{"formula": "CaIn2Te3", "sg": "Immm", "xc": "r2SCAN+rVV10", "net magnetisation per formula unit [Bohr magnetons]": 0.00}
{"formula": "NaFe4Sb12", "sg": "R3", "xc": "DFT-r2SCAN", "net magnetisation [μB per formula unit]": 0.00}
{"formula": "LiCuMnSe2", "sg": "I-4", "xc": "DFT-r2SCAN", "total spin moment [μB per formula unit]": 0.00}
{"formula": "MgMnSe2", "sg": "Cm", "xc": "rev-vdW-DF2", "remark": "not the ground state", "net moment per formula unit [μB]": 5.0}
{"formula": "TiCo7", "sg": "Fm-3m", "xc": "BLYP", "remark": "doubtful", "net magnetic moment [μB/formula unit]": 9.13}
{"formula": "Y2MgCd3As2Se4", "sg": "Pm", "xc": "r2SCAN+rVV10", "magnetic moment [μB per formula unit]": 0.00}
{"formula": "Ta12NbO33", "sg": "C2", "xc": "DFT-r2SCAN", "total magnetic moment per formula unit [μB]": 0.99}
{"formula": "GaSbSe", "sg": "P3m1", "xc": "r2SCAN+rVV10", "magnetic moment [μB per formula unit]": 0.00}